DFT results

With DFT-r2SCAN, we obtain for Mg₃RhPt₂ (space group P-3m1, #164) a conventional cell volume (Z = 2) of 181.0 Å³ and a volume per atom of 15.08 Å³.